First-principles data

Q: What does GAM give for Mo3GaC2 (P63/mmc)?
A: The unit cell volume is 146.5 Å³ and the number of formula units Z is 2.

Task: estimate the GGA-PBEsol result for RhPt8 (I4/mmm).
Answer: unit cell volume (Z = 2) 267.6 Å³

Task: estimate the HSE result for Cu3AuSn4Sb4 (P-43m).
Answer: unit cell volume 288.4 Å³ and number of formula units Z 1

Task: estimate the r²SCAN result for AlPS2Se2 (P1).
Answer: unit cell volume (6 atoms) 149.1 Å³

Q: What does r2SCAN+rVV10 give for C12H17N3O7 (P-1)?
A: The unit cell volume (78 atoms) is 676.3 Å³.

Task: estimate the r²SCAN result for Ag2GaAlO4 (P-3m1).
Answer: unit cell volume 91.92 Å³ and number of formula units Z 1

Q: What does r²SCAN give for YbNi3 (R-3m)?
A: The unit cell volume (hexagonal axes) is 498.6 Å³ and the number of formula units Z is 9.

Q: What does PET-MAD-S 1.6+D3(BJ) (machine-learned potential) give for lithium gallium oxide (P63/mmc)?
A: The unit cell volume (Z = 2) is 85.00 Å³.

Task: estimate the MACE-MPA-0 (machine-learned potential) result for TiVO4 (I41md).
Answer: unit cell volume (24 atoms) 252.8 Å³

Q: What does PET-OMat-S (machine-learned potential) give for Ga4N3P (R3m)?
A: The unit cell volume (hexagonal axes) is 329.2 Å³ and the number of formula units Z is 3.

Task: estimate the r²SCAN result for La2Pt2Au3 (C2/m).
Answer: unit cell volume 308.8 Å³, number of formula units Z 2 and volume per atom 22.06 Å³

Task: estimate the r²SCAN result for Th2Rh2In (P4/mbm).
Answer: unit cell volume (10 atoms) 228.3 Å³